{"formula": "Rh2ZnSi2", "sg": "P4/mbm", "xc": "r2SCAN+rVV10", "conventional cell volume (Z = 2) [Å³]": 134.5}
{"formula": "Zr3WRu2Si3", "sg": "Amm2", "xc": "DFT (PBE)", "conventional cell volume [Å³]": 294.1, "number of formula units Z": 2}
{"formula": "RhTh2I2", "sg": "C2/m", "xc": "r2SCAN+rVV10", "conventional cell volume [Å³]": 334.3, "number of formula units Z": 2, "volume per atom [Å³]": 33.43}
{"formula": "Pt4AgCu5", "sg": "Pmmm", "xc": "DFT (r2SCAN)", "conventional cell volume [Å³]": 136.5, "number of formula units Z": 1}